Calculated properties

compound & space group & functional & optical dielectric constant (real part, 633 nm) & imaginary part of the dielectric function at 633 nm \\
\hline
Au$_3$Ga$_3$Pd & C2/m, no. 12 & DFT (r2SCAN) & -11 & 24 \\